Simulation summary

r2SCAN with spin–orbit coupling gives CrBr3 (space group R-3) an orbital moment μ$_L$ of Br for spins parallel to the c axis of 0.004 μB, an orbital moment of Cr for a-axis magnetisation of 0.013 μB and an orbital moment of Br for a-axis magnetisation of 0.004 μB.
DFT (r2SCAN) predicts that B$_3$InO$_9$Sr$_3$ (space group R$\bar{3}$, #148) has a Raman shift of the strongest line of 353 cm⁻¹, a % of total integrated Raman intensity in the dominant peak of 17, a Raman scattering efficiency of the most intense mode of 24 ×10⁻⁹ per cm per sr, a total Raman scattering efficiency of 140 ×10⁻⁹ per cm per sr and an isotropic average of the electronic dielectric tensor of 3.10.
r2SCAN+rVV10 with HSE06 band edges gives a Te$_\text{i}$ center in defect chalcopyrite Al$_2$CdTe$_4$ (in the growth that favours it most) (remark: further charges may be stable) a formation energy ΔE$_f$ with the Fermi level at the center of the bandgap of 2.08 eV.
r2SCAN+rVV10 predicts that BaSrZnSe$_3$ (barium strontium zinc selenide) (space group Pnma, #62) has an electric field gradient V$_{zz}$ at Ba of -2.69 ×10²¹ V/m², an EFG asymmetry (Ba) of 0.68, a magnitude of the Ba quadrupole coupling constant of 15.4 MHz, a highest zero-field quadrupole resonance frequency of the Ba nuclei of 8.26 MHz, an electric field gradient V$_{zz}$ at Sr of 3.17 ×10²¹ V/m² and an EFG asymmetry (Sr) of 0.64.
Boltzmann equation in r2SCAN+rVV10, with Mg's mass set to 112.4 predicts that Mg3CdSe4 (space group P-43m) (temperature: 300, grain: 20, mass of: Mg, mass: 112.4) has a relative coherence contribution to the lattice thermal conductivity at room temperature (BTE, r2SCAN, one element's mass changed) of 1.33 %, a r2SCAN BTE 4ph share of heat-carrying phonon scattering at room temperature with mass substitution on one element of 19.6 %, a κ-weighted median phonon MFP at room temperature with mass substitution on one element (Boltzmann transport, r2SCAN meta-GGA) of 177.2 nm, a κ$_L$ along a at room temperature (BTE, r2SCAN, one element's mass modified) of 10.28 W m-1 K-1, a b-axis lattice thermal conductivity at room temperature (BTE, r2SCAN) with the atomic mass of one element changed of 10.28 W m-1 K-1 and a phonon thermal conductivity in the c direction at room temperature from the BTE with r2SCAN force constants and one element assigned a different mass of 10.28 W m-1 K-1.
DFT (r2SCAN) gives CaMgBiH (calcium magnesium bismuth hydride) (space group P4/nmm, #129) a lowest zone-center optical phonon frequency (negative if imaginary) of 66.85 cm⁻¹.
DFT (r2SCAN) predicts that Ca$_3$SnH$_2$ (calcium tin hydride) (space group Cmcm, #63) has a Ca-projected ⟨ω$_{ph}$⟩ of 162 cm⁻¹, a Sn-projected ⟨ω$_{ph}$⟩ of 86 cm⁻¹ and a H-projected ⟨ω$_{ph}$⟩ of 983 cm⁻¹.
r2SCAN with HSE06 band edges gives a Tb$_\text{K}$ center in K$_2$HfH$_6$ (potassium hafnium hydride) (space group P$\bar{6}$2m, #189) (in equilibrium with the phases into which the crystal would decompose) a formation energy at the VBM for charge state +2 of -4.64 eV, a formation energy at the VBM for charge state +1 of -1.18 eV, a formation energy at the VBM for charge state 0 of 2.83 eV, a formation energy at the VBM for charge state -1 of 7.39 eV and a formation energy at the VBM for charge state -2 of 12.97 eV.
r2SCAN+rVV10 predicts that amorphous B46N46H8 at 2.595 g/cm³ (remark: a learned potential made the glass) has a harmonic heat capacity at 100 K of 0.138 J/(g K), a harmonic heat capacity at 150 K of 0.305 J/(g K), a harmonic heat capacity at 200 K of 0.493 J/(g K), a harmonic heat capacity at 250 K of 0.681 J/(g K), a harmonic heat capacity at room temperature of 0.858 J/(g K) and a harmonic heat capacity at 400 K of 1.16 J/(g K).
r2SCAN+rVV10 predicts that As$_2$La$_6$S$_3$Se (space group C2/m, #12) has a worst-axis resistivity scaling figure of merit ρ$_0$ × λ of 22.6 ×10⁻¹⁶ Ω m².
DFT-PBEsol gives C$_6$Mo$_2$Si$_3$Ti (space group P3m1, #156) a calculated band gap of 0.0 eV.
DFT (r2SCAN) predicts that SrMgAl4 (space group P6/mmm) (+2% uniaxial strain along [11-20]) (remark: doubtful: the k-mesh, or the interpolation on it, may be too coarse) has an average volume per atom of 23 Å3/atom.
r2SCAN with HSE06 band edges predicts that an Y$_\text{Mg}$ center in YAgMgF$_6$ (yttrium silver magnesium fluoride) (space group P4$_2$nm, #102) (in the growth that favours it most) has a formation energy at the VBM for charge state +1 of -0.27 eV, a formation energy at the VBM for charge state 0 of 3.58 eV and a formation energy at the VBM for charge state -1 of 6.74 eV.
DFT (r2SCAN) predicts that YAg$_6$Ga$_2$ intermetallic (space group P4/mmm, #123) has an Y 4d partial density of states at the Fermi level per eV per Y atom of 0.95, an Ag 4d partial density of states at the Fermi level per eV per Ag atom of 0.056, a Ga 4s partial density of states at the Fermi level per eV per Ga atom of 0.061 and a Ga 4p partial density of states at the Fermi level per eV per Ga atom of 0.54.
r2SCAN+rVV10 and r2SCAN gives InSbSe (space group Pm, #6) a maximum squared thickness-shear coupling factor of 1.4 %, a largest effective transverse piezoelectric coefficient of a clamped film of 0.10 C/m2 and a maximum energy harvesting figure of merit of 0.1 GPa.
DFT (r2SCAN) gives Ge(110) contacted by TiAl an interfacial energy γ of 0.42 J/m².
DFT (r2SCAN) predicts that SrTiO$_3$ (strontium titanium oxide) (space group Imma, #74) has a volumetric elastic modulus of 187 GPa. Experiment gives SrTiO3 (Pm-3m) a bulk modulus of 174.1 GPa (adiabatic).
DFT (r2SCAN) predicts that Na$_4$TbY$_3$S$_8$ (sodium terbium yttrium sulfide) (space group R$\bar{3}$m, #166) has an electron DOS effective mass of 1.4 m₀, a N$_c$ at room temperature of 4.1e+19 cm^-3, an energy offset of the second conduction band from the first of 0.00 eV, a hole eff. mass of 1.1 m₀, a valence band DOS mass of 2.2 m₀ and an effective density of states at the valence band edge at room temperature of 8.4e+19 cm^-3.
r2SCAN+rVV10 predicts that AuLaS$_2$SeSr (space group Cmcm, #63) has a magnitude of the S quadrupole coupling constant of 16.5 MHz and a highest zero-field quadrupole resonance frequency of the S nuclei of 8.23 MHz.
r2SCAN+rVV10 predicts that RbTlAgCl$_6$ (rubidium thallium silver chloride) (space group C2, #5) has an electron DOS effective mass of 8.7 m₀, a N$_c$ at room temperature of 6.4e+20 cm^-3, a spacing of the two lowest conduction bands in the spin channel of the CBM of 1.29 eV, a hole eff. mass of 29 m₀, a valence band DOS mass of 16 m₀ and an effective density of states at the valence band edge at room temperature of 1.5e+21 cm^-3.
DFT (r2SCAN) gives Hf$_2$GaN (hafnium gallium nitride) (space group R3m, #160) an in-plane ρ$_0$ × λ (⊥ c) of 13.65 10⁻¹⁶ Ω m² and a bulk resistivity × MFP, c direction of 23.79 10⁻¹⁶ Ω m².
r2SCAN+U gives CaInVF$_6$ (calcium indium vanadium fluoride) (space group P312, #149) a frequency of the highest phonon mode of 553 cm⁻¹, a frequency of the highest longitudinal optical (LO) mode at the Γ point of 553 cm⁻¹, a phonon band centre of 235 cm⁻¹, a T$_D$ derived from the average phonon frequency of 451 K, a largest gap in the phonon spectrum of 53 cm⁻¹ and a zero-point vibrational energy of 43.7 meV/atom.
DFT (r2SCAN) gives Cs$_2$AgScF$_6$ (cesium silver scandium fluoride) (space group Fm$\bar{3}$m, #225) a ΔE(VB1–VB2) of 0.00 eV.
DFT (r2SCAN) predicts that Ba$_3$Pt$_7$Ag$_2$ intermetallic (space group R$\bar{3}$m, #166) has a modulus of elasticity in shear of 42.0 GPa, a Young's modulus of elasticity of 113 GPa, a Poisson's ratio (μ) of 0.34, a density of 13.3 g/cc, a B of 118 GPa and a universal elastic anisotropy (A$_U$) of 0.15.